crystal	symmetry	theory	unit cell volume (8 atoms) [Å³]
BaMgSbF	P4/nmm	PET-OMAD-S+D3(BJ) (machine-learned potential)	192.8